{"compound": "Cr3Pd12Ga", "space_group": "#123", "method": "r2SCAN meta-GGA", "total magnetization [μB per formula unit]": 0.00}
{"compound": "RhCo", "space_group": "#166", "method": "r2SCAN meta-GGA", "remark": "another spin order may be lower", "total magnetization [μB per formula unit]": 2.35}
{"compound": "ZnIn2GeN4", "space_group": "#7", "method": "r2SCAN meta-GGA", "total magnetization [μB per formula unit]": 0.00}
{"compound": "Y3MnAl3Pb2", "space_group": "#189", "method": "AM05", "remark": "another spin order may be lower", "total magnetization [μB per formula unit]": 1.65}
{"compound": "Cs2AgNbSe4", "space_group": "#70", "method": "r2SCAN+rVV10", "total magnetization [μB per formula unit]": 0.00}
{"compound": "NiCoS2", "space_group": "#115", "method": "LAK", "remark": "not the ground state", "total magnetization [μB per formula unit]": 2.61}
{"compound": "NiCd7Si8As12P4", "space_group": "#1", "method": "B3LYP", "total magnetization [μB per formula unit]": 0.00}
{"compound": "LiCdBO3", "space_group": "P-6", "method": "DFT (PBE)", "total magnetization [μB per formula unit]": 0.00}
{"compound": "CsLiFeS2", "space_group": "#12", "method": "r2SCAN meta-GGA", "total magnetization [μB per formula unit]": 0.00}
{"compound": "PuB2O6", "space_group": "#15", "method": "r2SCAN+rVV10", "remark": "the magnetic order is undecided", "total magnetization [μB per formula unit]": 2.00}
{"compound": "NiAs2O6", "space_group": "#162", "method": "WC", "remark": "other calculations of this phase find no net moment", "total magnetization [μB per formula unit]": 2.00}
{"compound": "CsRb2Au2Br", "space_group": "Cmcm", "method": "r2SCAN+rVV10", "total magnetization [μB per formula unit]": 0.00}
{"compound": "MnGa3Nb11WO36", "space_group": "#1", "method": "r2SCANh", "remark": "the magnetic order is undecided", "total magnetization [μB per formula unit]": 5.00}
{"compound": "Sr3VSb3", "space_group": "#12", "method": "HSE06 hybrid DFT", "remark": "the magnetic order is undecided", "total magnetization [μB per formula unit]": 0.00}
{"compound": "titanium(III) oxide (Ti2O3)", "space_group": "#71", "method": "r2SCAN+U", "total magnetization [μB per formula unit]": 0.00}
{"compound": "SrV4O9", "space_group": "#85", "method": "r2SCAN+U", "remark": "the magnetic order is undecided", "total magnetization [μB per formula unit]": 0.00}